Calculated properties

crystal & symmetry & system & functional & result \\
\hline
TiVIr2 & Cmcm, orthorhombic & - & r²SCAN & energy above the convex hull 0.0 meV atom⁻¹; cohesive energy per atom 6.70 eV per atom; DOS(E_F) 0.55 per eV per atom; γ_bare 5.16 mJ/(mol K²); density ρ 14.01 g/cm^3; energy of formation including the spin-orbit interaction -0.797 eV per atom \\
Nd6C3F2 & C2/m, monoclinic & element: F & r2SCAN, harmonic & first phonon band gap edge ratio from r2SCAN (upper/lower, 1 when there is no gap) 1.66; ZPVE (r²SCAN) 36.9 meV atom⁻¹; entropy of lattice vibrations at 298 K at the r2SCAN level 351 J/(mol K); mean vibration frequency of fluorine atoms with the r²SCAN meta-GGA 167 1/cm; r²SCAN average force constant of fluorine 33 N/m; 1D u_rms(F) at 0 K (r2SCAN) 0.0742 angstrom \\
MnPd3Pt & Cmcm, orthorhombic & - & r²SCAN & energy above the convex hull 91 meV atom⁻¹; cohesive energy per atom 4.49 eV per atom; DOS(E_F) 0.92 per eV per atom; γ_bare 10.90 mJ/(mol K²); density ρ 12.56 g/cm^3; energy of formation including the spin-orbit interaction -0.248 eV per atom \\
MnIr3Al4 & Pmmm, orthorhombic & - & r²SCAN & energy above the convex hull 59 meV atom⁻¹; cohesive energy per atom 5.71 eV per atom; DOS(E_F) 0.32 per eV per atom; γ_bare 6.08 mJ/(mol K²); density ρ 11.4 g/cm^3; energy of formation including the spin-orbit interaction -0.816 eV per atom \\